Calculated properties

## Pd4PtFe5 (#123), (110) slab, 7.6 Å slab
DFT (PBEsol) results
D(E) averaged from about 0.2 eV below to about 0.2 eV above EF: 0.997 states/eV per atom
spin polarization ratio near the Fermi energy: -64.14 %
maximum local spin moment: 3.164 Bohr magnetons

## Ca2ZnBiSb (Cmc21)
r²SCAN+rVV10 and r²SCAN results
remark: signs depend on the cell's orientation
piezoelectric stress coefficient e15: -0.08 C/m²
piezoelectric stress coefficient e24: -0.20 C/m²
piezoelectric stress coefficient e31: -0.31 C/m²
piezoelectric stress coefficient e32: -0.58 C/m²
piezoelectric stress coefficient e33: 1.28 C/m²

## InBa3S4Cl (#140)
BEEF-vdW results
E_form: -1.90 eV per atom

## UAcK2Se4 (#10)
r²SCAN+rVV10 results
closest U–Se contact distance: 2.99 Å
closest Ac–Se contact distance: 3.09 Å
closest K–Se contact distance: 3.28 Å

## In2AgBa2 (#12)
r2SCAN meta-GGA results
ρλ figure of merit along the worst transport axis: 53.1 ×10⁻¹⁶ Ω m²

## InNbO4 (Pnc2), electrons
r²SCAN with spin–orbit coupling results
600 K Seebeck coefficient when doped to 1e+18 carriers per cubic centimeter: -808 μV K⁻¹
600 K Seebeck coefficient when doped to 1e+19 carriers per cubic centimeter: -610 μV K⁻¹
600 K Seebeck coefficient when doped to 1e+20 carriers per cubic centimeter: -411 μV K⁻¹
600 K Seebeck coefficient when doped to 1e+21 carriers per cubic centimeter: -214 μV K⁻¹

## PbCu6O2(SeO3)2Cl5 (C2/m)
HSE06 hybrid DFT results
largest sphere-integrated Cu moment magnitude: 0.74 Bohr magnetons
largest sphere-integrated O moment magnitude: 0.20 Bohr magnetons
largest sphere-integrated Cl moment magnitude: 0.11 Bohr magnetons

## Bi2S3 (#12)
HSE06 hybrid DFT results
calculated energy band gap: 1.78 eV
measured: Bi2S3 (phase not stated): band gap 1.3 eV (direct, approximate)

## hafnon (HfSiO4), P incorporated on the Si sublattice
HSE06 hybrid DFT results
metastable E(+1/0) - E_VBM: 6.67 eV
metastable E_CBM - E(+1/0): 0.57 eV
metastable E(0/−1) - E_VBM: 4.78 eV
metastable E_CBM - E(0/−1): 2.46 eV
metastable E(−1/−2) - E_VBM: 7.18 eV
metastable E_CBM - E(−1/−2): 0.06 eV

## Co3ScC (#221)
r2SCAN meta-GGA results
shear modulus G: 92 GPa
modulus of elasticity: 234 GPa

## amorphous (HfO2)0.582(La2O3)0.262(Sc2O3)0.156
r²SCAN with HSE06's shift results
remark: a learned potential made the glass
calculated band gap energy by the Tauc method: 5.435 eV
refractive index at a wavelength of 633 nm: 2.065

## Rb4RhGeCl12 (P4/mmm)
r²SCAN+rVV10 results
closest Ge–Cl contact distance: 2.30 Å
closest Rh–Cl contact distance: 2.31 Å
closest Rb–Cl contact distance: 3.43 Å

## α-BeH2 (Ibam)
DFT (PBE) results
bulk modulus K: 23 GPa

## CrIn2O3 (#8)
r²SCAN+U results
density: 6.24 g/cc
energy relative to competing phases: 147 meV per atom
total DOS at the Fermi energy: 0.06 per eV per atom

## V12Co3Ni (Pmmm)
r2SCAN meta-GGA results
elastic stiffness constant C44: 94.6 GPa
elastic stiffness constant C55: 94.1 GPa
elastic stiffness constant C66: 95.4 GPa

## Ga2PdMgBa (#44)
r2SCAN meta-GGA results
Re(ε) at 633 nm: -5.3
imaginary dielectric function ε2(633 nm): 26